At the r2SCAN+rVV10 level, Co2MnSe6 (C2/m, no. 12) shows a monolayer thickness between outermost atomic centers of 3.02 Å, a bulk layer spacing d of 5.76 Å and a distance of closest approach between atoms of different layers of 3.52 Å.